Simulation summary

Task: estimate the r²SCAN result for a (112̄0)-oriented HfCu₂ surface in P6/mmm (10.6 Å thick).
Answer: mean distance to the nearest neighbour 2.557 Å, distance between the film's outermost nuclei 8.455 Å and shortest distance between two atoms 2.429 Å

Task: estimate the HSE06 result for Zn₂CdHgS₃Se in Amm2 (+2.25% biaxial strain parallel to (100), zero out-of-plane strain).
Answer: mean distance to the nearest neighbour 2.467 Å, shortest distance from Hg to its first shell of neighbours 2.608 Å and longest distance from Hg to its first shell of neighbours 2.609 Å

Q: What does PBEsol give for a (100)-oriented Ir₈Co surface in I4/mmm (8.0 Å thick)?
A: The mean distance to the nearest neighbour is 2.575 Å, the distance between the film's outermost nuclei is 6.542 Å and the shortest distance between two atoms is 2.540 Å.

Q: What does PBEsol give for Co3Zn in Imm2 (on the lattice of Rh3Zn)?
A: The mean distance to the nearest neighbour is 2.538 Å and the mean distance from the Co site to its 12 nearest neighbours is 2.669 Å.

Q: What does r²SCAN give for In2Al5As4Bi3 in R3m (on the lattice of In2Al5As4Sb3)?
A: The mean distance to the nearest neighbour is 2.535 Å and the mean distance from the Bi site to its 4 nearest neighbours is 2.718 Å.

Task: estimate the r²SCAN result for VNO in P2₁/c (lattice fixed to that of NbNO) (remark: doubtful: two programs disagree under PBEsol).
Answer: mean distance to the nearest neighbour 1.701 Å

Q: What does r²SCAN give for CuNiO₂ in I4₁22 (+3% biaxial strain parallel to (100), zero out-of-plane strain)?
A: The mean distance to the nearest neighbour is 1.924 Å, the shortest distance from O to its first shell of neighbours is 1.908 Å and the longest distance from O to its first shell of neighbours is 1.974 Å.

Task: estimate the HSE06 result for a (010)-oriented InGaTe₃ surface in Cc (12.8 Å thick).
Answer: mean distance to the nearest neighbour 2.640 Å, distance between the film's outermost nuclei 11.49 Å and shortest distance between two atoms 2.552 Å

Q: What does r²SCAN give for an atomically thin sheet of CdBr₂ (cadmium bromide) (-1% in-plane uniaxial strain perpendicular to the shortest lattice vector)?
A: The mean distance to the nearest neighbour is 2.783 Å, the height between the outermost atoms is 3.148 Å, the shortest distance from Cd to its first shell of neighbours is 2.783 Å, the longest distance from Cd to its first shell of neighbours is 2.800 Å and the transverse strain in the plane is 0.366 %.

Q: What does PBEsol give for a (100)-oriented PtSiS surface in Pca2₁ (5.8 Å thick)?
A: The mean distance to the nearest neighbour is 2.227 Å, the distance between the film's outermost nuclei is 4.134 Å and the shortest distance between two atoms is 2.167 Å.

Q: What does HSE06 give for CaZn2O3 in Immm (on the lattice of SrZn2O3)?
A: The mean distance to the nearest neighbour is 2.111 Å and the mean distance from the Ca site to its 8 nearest neighbours is 2.654 Å.

Q: What does r2SCAN+D3(BJ) give for alpha-oxygen (relaxed from C2/c) (remark: doubtful)?
A: The mean distance to the nearest neighbour is 1.205 Å, the lattice constant a is 4.175 Å, the lattice constant b is 5.348 Å, the lattice constant c is 3.389 Å and the shortest distance from O to another atom is 1.205 Å.

Q: What does PBEsol give for a (110)-oriented Ir₅Rh surface in Amm2 (5.8 Å thick)?
A: The mean distance to the nearest neighbour is 2.569 Å, the distance between the film's outermost nuclei is 4.355 Å and the shortest distance between two atoms is 2.543 Å.

Q: What does r²SCAN give for In₂Al₂NP₃ in Amm2 (-4.5% biaxial strain parallel to (001), zero out-of-plane strain)?
A: The mean distance to the nearest neighbour is 2.156 Å, the shortest distance from Al to its first shell of neighbours is 1.899 Å and the longest distance from Al to its first shell of neighbours is 1.899 Å.

Task: estimate the r²SCAN result for an atomically thin sheet of TiS₂ (titanium disulfide) (biaxial strain ε∥ = +3%).
Answer: mean distance to the nearest neighbour 2.449 Å, height between the outermost atoms 2.723 Å, shortest distance from S to its first shell of neighbours 2.449 Å and longest distance from S to its first shell of neighbours 2.449 Å

Task: estimate the r²SCAN result for PbCdSe₂ in P6₃mc (-4.5% [112̄0] uniaxial strain, lateral dimensions fixed).
Answer: mean distance to the nearest neighbour 2.692 Å, shortest distance from Cd to its first shell of neighbours 2.631 Å and longest distance from Cd to its first shell of neighbours 2.657 Å

Q: What does r²SCAN give for HfPdCuIn in F4̄3m (+4.5% biaxial strain parallel to (110), zero out-of-plane strain)?
A: The mean distance to the nearest neighbour is 2.825 Å, the shortest distance from In to its first shell of neighbours is 2.811 Å and the longest distance from In to its first shell of neighbours is 2.949 Å.